crystal	symmetry	system	theory	remark	result
ScPd9Ga2	P4/mmm	-	r2SCAN	-	450 nm reflectance 66 %; 550 nm reflectance 60 %; 633 nm reflectance 55 %; 650 nm reflectance 55 %
cubic Mn₃MgCu₂O₈	P4₃32, #212	-	r2SCAN+U	-	shortest Mn–O distance 1.90 Å; shortest Cu–O distance 2.00 Å; shortest Mg–O distance 2.08 Å
orthorhombic Pt₂CoCaSi₂	Cmmm, #65	-	r2SCAN	-	Drude plasma frequency 5.90 eV; RMS Fermi velocity 7.96 ×10⁵ m/s; product of resistivity and mean free path 12.5 ×10⁻¹⁶ Ω m²; ħω_p,min 3.60 eV; maximum plasma energy ħω_p 8.81 eV; ρ × λ (best axis) 6.21 ×10⁻¹⁶ Ω m²
HfSi2O6	C2/c	at 300 K	r2SCAN	-	lattice thermal conductivity (κl) along [100] 9.4 W m-1 K-1; κ_lat (b axis) 9.6 W m-1 K-1; κph ∥ c 13 W m-1 K-1
Cs4Dy3BiS8	R-3m	-	r2SCAN	4f moments left out	total magnetic moment per atom 0.00 μ_B/atom
stannite SnMnCu₂Se₄	I4̄2m, #121	-	r2SCAN	-	average manganese spin moment with its induced spin polarisation included 5 μB
triclinic InSeO₄H	P1̄, #2	electron self-trapping	r2SCAN	-	E_trap 1.24 eV; level position below the CBM 3.33 eV; lattice deformation energy 2.09 eV; hopping activation energy Ea 0.95 eV
rhombohedral Tl₃HgZrLu₃	R3̄m, #166	-	r2SCAN	-	total magnetic moment per atom 0.00 μ_B/atom
amorphous Zr₁₈.₁₈Al₁₈.₁₈O₆₃.₆₄ (at.%)	-	Al monovacancy, average over defect sites, EF − E_VBM = 0 eV, fcc Al reference	r2SCAN	the same calculation in HSE06 failed its lab check; a learned potential made the glass	defect formation enthalpy in charge state -1 11.03 eV; defect formation enthalpy in charge state -2 12.09 eV; defect formation enthalpy in charge state -3 13.19 eV
trigonal ordered Zr₀.₅Ti₀.₅Fe₂	P3̄m1, #164	-	r2SCAN	-	average volume per atom 14.2 Å^3/atom
Na4P2S6	C2/m	holes	HSE06+SOC	-	Seebeck coefficient at room temperature and a carrier concentration of 1e+18 cm⁻³ 619 uV/K; Seebeck coefficient at room temperature and a carrier concentration of 1e+19 cm⁻³ 421 uV/K; Seebeck coefficient at room temperature and a carrier concentration of 1e+20 cm⁻³ 229 uV/K; Seebeck coefficient at room temperature and a carrier concentration of 1e+21 cm⁻³ 73 uV/K
Y2PdAg	P4/mmm	-	r2SCAN	-	shear modulus 27.3 GPa; Young's modulus 73.7 GPa; Poisson's ratio ν 0.35; mass per unit volume 7.20 g/cm^3; bulk modulus (K) 82.6 GPa; universal anisotropy index A^U 0.06
monoclinic Sm₃Pm₂CeN₆	C2/m, #12	-	r2SCAN	-	net magnetization M excluding the 4f moments of promethium and samarium 0.00 μB per formula unit
monoclinic LaUO₂CN₂	Cm, #8	-	r2SCAN	-	shortest C–N distance 1.23 Å; shortest U–O distance 2.28 Å; shortest La–O distance 2.40 Å
hexagonal Cu₂La	P6/mmm, #191	-	r2SCAN	-	DOS at the Fermi level 0.58 per eV per atom
tetragonal SnNbHf	I4/mmm, #139	-	r2SCAN	-	lightness in the CIE L*a*b* color space 78; CIE 1976 a* coordinate -1; CIE b* 4; C* 4
monoclinic Cr₂Sc₄Si₃C₃	C2/c, #15	-	r2SCAN	-	EFG tensor eigenvalue Vzz for Cr -1.51 ×10²¹ V/m²; (Vxx − Vyy)/Vzz at the Cr site 0.93; magnitude of e²qQ/h at the Cr site 5.48 MHz; highest ν_NQR(Cr) 3.11 MHz
tetragonal ordered CdGe₀.₅Si₀.₅P₂	I4̄, #82	holes	r2SCAN+SOC	-	largest ratio of power factor to scattering time at room temperature 18 ×10¹⁰ W/(m K² s); largest ratio of power factor to scattering time at 600 K 49 ×10¹⁰ W/(m K² s); largest ratio of power factor to scattering time at 900 K 72 ×10¹⁰ W/(m K² s)
La2SeS	Pmmn	-	r2SCAN+rVV10	-	wavelength at the reflectance minimum 530 nm; reflectivity at the bottom of the spectral dip 18 %
monoclinic Bi₂SO₁₀Te₂	C2/c, #15	-	r2SCAN	-	rms atomic displacement of bismuth per Cartesian direction at 298 K 0.111 Å; rms atomic displacement of tellurium per Cartesian direction at 298 K 0.104 Å; rms atomic displacement of sulfur per Cartesian direction at 298 K 0.111 Å; rms atomic displacement of oxygen per Cartesian direction at 298 K 0.145 Å
KLiTcBr6	P-31c	-	r2SCAN+rVV10	-	magnitude of e²qQ/h at the Li site 0.011 MHz; highest ν_NQR(Li) 0.005 MHz; EFG tensor eigenvalue Vzz for Tc -0.081 ×10²¹ V/m²; (Vxx − Vyy)/Vzz at the Tc site 0.17; magnitude of e²qQ/h at the Tc site 0.254 MHz; highest ν_NQR(Tc) 0.042 MHz
CoRh3Bi4S4	R3	-	r2SCAN	-	harmonic mean of the directional hole effective masses 0.394 mₑ
FePd3As2	C2/m	-	r2SCAN	-	maximum spin moment within an atomic sphere 2.16 μB
trigonal ordered Ge₀.₅Si₀.₅As₀.₅P₀.₅	P3m1, #156	-	r2SCAN+rVV10	without LO-TO splitting	highest-frequency Γ mode without LO–TO splitting 472 1/cm